Simulation summary

Compound  Space group  Functional  Result
orthorhombic InHg₃O₂  Pmma  MACE-MPA-0 (machine-learned potential)  volume of the conventional unit cell (12 atoms) 261.1 Å³; volume per atom 21.76 Å³
SnCl2  P-3m1  rVV10  volume of the conventional unit cell 89.57 Å³; number of formula units Z 1
α-Ga₄GeO₈  -  r²SCAN  volume of the conventional unit cell 282.1 Å³; number of atoms in the cell 26; volume per atom 10.85 Å³
Mn5Co  P-62m  MACE-MPA-0 (machine-learned potential)  volume of the conventional unit cell (Z = 1) 64.47 Å³
orthorhombic BiVN₂F₂  Cmmm  GGA-PBE  volume of the conventional unit cell 169.0 Å³; number of formula units Z 2; volume per atom 14.08 Å³
orthorhombic Ru₂RhGe₃  P2₁2₁2₁  r²SCAN  volume of the conventional unit cell (24 atoms) 346.3 Å³
cubic AgCuPdAl  F4̄3m  PET-MAD-S 1.6 (machine-learned potential)  volume of the conventional unit cell (16 atoms) 228.3 Å³
Nb2V2O7F5  P1  r2SCAN+rVV10  volume of the conventional unit cell 214.2 Å³; number of atoms in the cell 16; volume per atom 13.39 Å³